{"compound": "Ta4V13W2CrB16", "space_group": "I4/m", "method": "DFT (r2SCAN)", "E_f [eV atom⁻¹]": -0.73}
{"compound": "SnO2", "space_group": "Pnma", "method": "MS-B86bl", "E_f [eV atom⁻¹]": -1.40, "measured": "SnO2 (cassiterite, P42/mnm): formation enthalpy = -581 kJ/mol (298 K)"}
{"compound": "PtZn3", "space_group": "Pmmn", "method": "DFT (r2SCAN)", "E_f [eV atom⁻¹]": -0.42}
{"compound": "Ba2YInTe5", "space_group": "Cmc21", "method": "SCAN", "E_f [eV atom⁻¹]": -1.50}